a-Zn₀.₆₄Al₀.₃₁In₀.₀₅O₁.₁₈ | r2SCAN+rVV10 (remark: a learned potential made the glass) | minimum thermal conductivity κ_min at 300 K from the Cahill model: 1.0 W/m-K | Cahill–Pohl κ_min(T → ∞): 1.2 W/m-K | longitudinal acoustic velocity: 5.67 km/s | transverse sound velocity: 2.82 km/s
β-cristobalite silica (space group I4̄2d), ε_biax = +3% in the (100) plane | PET-MAD-S 1.6+D3(BJ) (machine-learned potential) | total energy per atom referenced to zero strain: 9.801 meV atom⁻¹ | mean in-plane normal stress in the tension-positive convention: 3.279 GPa
monoclinic Ni₁₉Ge₁₂ (space group C2), calculated at 300 K | r2SCAN (remark: metallic, and in good metals electrons carry most of the heat; the lattice part leaves out scattering by electrons, so may be too high) | phononic part of the thermal conductivity for heat flow along the crystallographic a axis: 1.4 W/m-K | κ_lat (b axis): 1.4 W/m-K | lattice thermal conductivity κl in the c direction: 1.2 W/m-K
CsRbNa2Cd2O4 (space group Cm) | MACE-MPA-0 (machine-learned potential) | G_Hill: 10.93 GPa | E_Hill: 29.90 GPa | highest zone-center phonon frequency of the computed cell: 445.3 cm-1 | Poisson's ratio from the Hill-averaged bulk and shear moduli: 0.368 | longitudinal sound velocity vl (polycrystalline): 3.393 km/s | polycrystalline shear wave velocity: 1.550 km/s
monoclinic TlGeVTe₃ (space group P2₁/m) | r2SCAN+rVV10 | principal component of the electric field gradient at the thallium site: -8.37 ×10²¹ V/m² | (Vxx − Vyy)/Vzz at the Tl site: 0.50 | principal component of the electric field gradient at the germanium site: -6.58 ×10²¹ V/m² | (Vxx − Vyy)/Vzz at the Ge site: 0.05 | unsigned quadrupole coupling constant (QCC) of Ge: 31.2 MHz | highest-frequency Ge NQR line: 5.20 MHz
parawollastonite (calcium metasilicate), Ca interstitial, growth conditions most conducive to defect formation | r2SCAN with HSE06 band edges (remark: further charges may be stable) | formation energy at the VBM for charge state +2: -6.09 eV | formation energy at the VBM for charge state 0: 5.71 eV
monoclinic YRuO₄ (space group P2₁/c) | r2SCAN | energy above hull (E_hull): 0.0 meV atom⁻¹ | cohesive energy: 5.93 eV per atom | mass density: 5.88 g/cc
Al3Ga2PAs4 (space group Imm2), at 0.5 GPa | GFN1-xTB (tight binding) | lowest zone-center optical phonon frequency (negative if imaginary): 54.01 cm-1
Ca3PbTe4 (space group Cmmm) | r2SCAN+rVV10 | V/N: 33 Å3/atom
tetragonal MoCoNi₂ (space group I4̄m2) | r2SCAN | theoretical band gap Eg: 0.0 eV
a-Se₀.₄₇Te₀.₂₆Ge₀.₁₅Sb₀.₁₂ | r2SCAN+rVV10 (remark: a learned potential made the glass) | average Born dynamical charge of germanium: 2.52 e | average Born dynamical charge of antimony: 2.86 e | average Born dynamical charge of selenium: -1.52 e | average Born dynamical charge of tellurium: 0.04 e
Ca7Zr4VO16 (space group Cm) | r2SCAN | V/N: 13 Å3/atom
triclinic C₈H₂₄AsGaSi₂ (space group P1̄) | r2SCAN+rVV10 | unsigned quadrupole coupling constant (QCC) of As: 51.2 MHz | highest-frequency As NQR line: 27.7 MHz
tetragonal SrScSb (space group P4/nmm), Hf dopant on a Sc site, 1 out of 8 | mBEEF | DOS within ~0.4 eV of EF: 0.864 states/eV per atom
tetragonal Ti₄Rh₅Ga (space group P4/mmm) | r2SCAN | D(EF): 0.98 per eV per atom
tetragonal V₅Ni₄P₄ (space group I4/m) | r2SCAN | ε2^inter(0.5 eV): 72 | ε2^inter(0.75 eV): 56 | ε2^inter(1 eV): 44 | ε2^inter(1.25 eV): 33 | ε2^inter(1.5 eV): 26 | ε2^inter(2 eV): 22
orthorhombic BaThBr₆ (space group Pmma) | r2SCAN+rVV10 | mean Bader charge on barium atoms: 1.55 e | mean Bader charge on thorium atoms: 2.49 e | mean Bader charge on bromine atoms: -0.67 e
Ba5Ru2O9Br2 (space group P63/mmc) | HSE06 | clamped-ion dielectric permittivity ε(∞): 3.71 | n: 1.93 | Δn: 0.062 | R (below Eg): 0.100 | electronic polarisability: 43.3 Å³ per formula unit
inverse Heusler Fe2CoSi (space group F-43m) | HSE06 (remark: doubtful: the run may have ended in a false, metastable or unconverged electronic or spin state) | lowest zone-center optical phonon frequency (negative if imaginary): -374.3 cm-1
monoclinic Y₂AuP₂O (space group C2/m) | HSE06 | bandgap calculated with spin–orbit coupling (SOC): 0.00 eV
monoclinic La₂NiSnO₆ (space group P2₁/c) | r2SCAN+U | AFM ordering temperature (TN): 4.7 K | mean-field estimate of the ordering temperature: 11 K | ΘCW: -26 K | bandwidth of the spin-wave dispersion: 4.9 meV | fastest spin-wave speed: 3.1 km/s
trigonal ordered In₀.₂₅Al₀.₇₅N (space group P3m1), (0001)-plane biaxial strain: +2.4%, cell clamped out of plane | HSEsol | theoretical band gap Eg: 2.5 eV
rhombohedral Sr₂RuGa (space group R3m) | r2SCAN+rVV10 | relative change in magnetic moment per unit volumetric strain, (dM/M)/(dV/V): -0.79 | modulus of hydrostatic compression: 25.0 GPa
orthorhombic SrCuScS₃ (space group Cmcm), calculated at 600 K | r2SCAN | median mean free path of heat-carrying phonons: 6.8 nm | median velocity of the phonons responsible for heat conduction: 2.8 km/s | thermal-conductivity-weighted median phonon lifetime: 2.9 ps
Ar (110)/GdAlO₃ (100) | r2SCAN+rVV10 with HSE06 band edges (remark: 4f levels left out) | valence band lineup (Ar measured from GdAlO₃): -3.64 eV | conduction band lineup (Ar measured from GdAlO₃): -0.06 eV
monoclinic YCoGaTe₅ (space group C2/m) | r2SCAN+rVV10 | V/N: 28 Å3/atom
Ti2MnRh3 (space group Cmmm) | r2SCAN | shortest Ti–Rh bond length: 2.61 Å | shortest Mn–Rh bond length: 2.67 Å
orthorhombic Ca₃Y₃Pt₄ (space group Amm2) | r2SCAN | optical dielectric constant (real part, 633 nm): -4.6 | imaginary part of the dielectric constant at a wavelength of 633 nm: 12
orthorhombic Ba₂CaIr (space group Immm) | r2SCAN+rVV10 | ε2^inter(3 eV): 8.2 | ε2^inter(5 eV): 2.9
rutile GeO2 (space group P42/mnm), As on Ge's site next to F on O's site | HSE06 | (+2/0) thermodynamic transition level above the valence band edge: 2.71 eV | (+2/0) thermodynamic transition level below the conduction band edge: 1.03 eV
SrLaAsTe (space group R3m), holes | r2SCAN+SOC (remark: The undoped crystal's own electrons and holes change the coefficient by 10 μV/K or more up to 10¹⁸ per cm³ at 900 K, and the second set's often at heavier doping and lower temperature too. Those values hang on the gap, and on giving electrons and holes the same relaxation time. r2SCAN usually makes a gap too narrow. HSE06 gives these bands a gap of 1.12 eV) | peak thermoelectric power factor per relaxation time at 600 K for a thermopower magnitude of 100 μV/K or more: 16 ×10¹⁰ W/(m K² s)
F in place of O at the interface of Pt(110) on β-Ga2O3(100), 1.89×10¹⁴ per cm² | HSE06 (remark: a lone dopant may differ; an idealized interface; the same calculation in r2SCAN failed its lab check on Si and Ge) | electron injection barrier at the contact: 0.74 eV | p-type SBH: 3.45 eV